Calculated properties

formula; symmetry; method; remark; result
FePtO3; R-3; PBEsol; not the ground state; "unit cell volume (hexagonal axes) 321.3 Å³; number of formula units Z 6"
LiAgPbMnCl6; R3; PBEsol; -; "unit cell volume (hexagonal axes) 724.8 Å³; number of formula units Z 3"
LuAg2; I4/mmm; r²SCAN+D3; -; "unit cell volume (6 atoms) 117.8 Å³; volume per atom 19.63 Å³"
VHf2WC4; Pmmm; PBEsol; -; "unit cell volume 86.62 Å³; number of formula units Z 1; volume per atom 10.83 Å³"
ZrAuIn; P-6m2; PBEsol; -; unit cell volume (Z = 1) 59.37 Å³
CuWNO6; P-1; r²SCAN+rVV10; -; "unit cell volume (72 atoms) 847.4 Å³; volume per atom 11.77 Å³"
dihafnium nitride (Hf2N); P-3m1; r²SCAN; -; "unit cell volume 46.49 Å³; number of formula units Z 1"
CsAg2PS4; I222; r²SCAN+rVV10; -; "unit cell volume 402.2 Å³; number of atoms in the cell 16; volume per atom 25.14 Å³"
Nb4CN3; Cm; LDA; -; "unit cell volume 339.3 Å³; number of atoms in the cell 32; volume per atom 10.60 Å³"
NiTh5N4; Cmcm; r²SCAN; -; "unit cell volume (40 atoms) 719.6 Å³; volume per atom 17.99 Å³"
Zr3Co; Cmcm; PBEsol; -; "unit cell volume 304.2 Å³; number of atoms in the cell 16; volume per atom 19.01 Å³"
Cs2MnI4; P21/m; r²SCAN+U+rVV10; -; unit cell volume (Z = 2) 650.0 Å³
GaRuNbO6; P21/c; r²SCAN; -; "unit cell volume 389.9 Å³; number of atoms in the cell 36"
WPdSi; P-62m; PBEsol; -; unit cell volume (9 atoms) 127.4 Å³
BiFe3O6; P212121; r²SCAN+U+rVV10; -; unit cell volume (Z = 8) 937.6 Å³
Mg12Cd4Se15; I-43m; r²SCAN; -; "unit cell volume 1622 Å³; number of formula units Z 2"